Computed values

At the r2SCAN+rVV10 level, HgBe3O4 (Cm) shows a unit-cell volume of 1528 Å³, a number of atoms in the cell of 160 and a volume per atom of 9.550 Å³.

At the MACE-MPA-0+D3(BJ) (machine-learned potential) level, Ca3Ag3AsP2 (P-6) shows a cell volume V (Z = 1) of 178.3 Å³.

According to rev-vdW-DF2, PbS (P-6m2) has a unit cell volume (6 atoms) of 160.0 Å³.

According to HSE06, Sc2Zr2CoNiZn2 (I4mm) has a cell volume V of 274.8 Å³, a number of formula units Z of 2 and a volume per atom of 17.17 Å³.

According to r²SCAN, Ta5B3 (I4/mcm) has a cell volume V (Z = 16) of 1687 Å³ and a volume per atom of 13.18 Å³.

According to r2SCAN+rVV10, CsMgI3 (P63/mmc) has a unit cell volume of 400.7 Å³, a number of formula units Z of 2 and a volume per atom of 40.07 Å³.

At the RPBE level, Tl2Te5 (I4/m) shows a unit cell volume of 604.9 Å³, a number of atoms in the cell of 14 and a volume per atom of 43.20 Å³.

At the r2SCAN+rVV10 level, LaCu2GeSi (I4mm) shows a volume of the unit cell of 173.6 Å³ and a number of atoms in the cell of 10.

According to PBE, TiZrN2 (P-6m2) has a unit cell volume of 43.85 Å³ and a number of atoms in the cell of 4.

At the PBE level, Y2MgNi2 (Cmmm) shows a volume of the unit cell (Z = 2) of 210.7 Å³ and a volume per atom of 21.07 Å³.

According to PBE, AuVTe2 (P-3m1) (remark: not the ground state) has a unit cell volume (4 atoms) of 95.68 Å³.

According to PBE, TaNbV2O10 (Pm) has a cell volume V of 187.0 Å³ and a number of formula units Z of 1.

At the PBEsol level, HfFe5 (Cmmm) shows a conventional cell volume of 147.5 Å³ and a number of atoms in the cell of 12.

According to r²SCAN, LiRh2Zn3 (Cmmm) has a cell volume V (Z = 2) of 160.7 Å³.

According to r2SCAN-L, C3Si (Pmma) has a unit cell volume (Z = 2) of 64.39 Å³.

According to r²SCAN, Mg2VO3 (Imm2) has a volume of the unit cell of 341.6 Å³ and a number of formula units Z of 6.

According to EAM (force field), Ta2W2Mo3 (C2/m) has a unit cell volume of 228.2 Å³ and a number of atoms in the cell of 14.

According to MACE-MPA-0 (machine-learned potential), KRb3Na2Ir2Br12 (Cm) has a unit-cell volume (40 atoms) of 1463 Å³.

At the PBEsol level, EuGa4 (I4/mmm) shows a cell volume V of 195.8 Å³, a number of atoms in the cell of 10 and a volume per atom of 19.58 Å³.

According to PBEsol, ScRh4Al3 (R-3m) has a volume of the unit cell (hexagonal axes) of 332.3 Å³ and a number of atoms in the cell of 24.

At the r2SCAN+rVV10 level, Ba2ZnTe2F2 (P-4m2) shows a unit-cell volume (Z = 1) of 184.0 Å³.

According to r2SCANh, Ga3BN4 (Cm) has a volume of the unit cell of 157.8 Å³ and a number of formula units Z of 2.

According to r2SCAN+rVV10, Sn3Hg3Se2Te4 (Cm) has a unit cell volume of 672.9 Å³ and a number of formula units Z of 2.

According to MACE-MPA-0 (machine-learned potential), AgCu2MnSe4 (Ama2) has a conventional cell volume (32 atoms) of 740.8 Å³.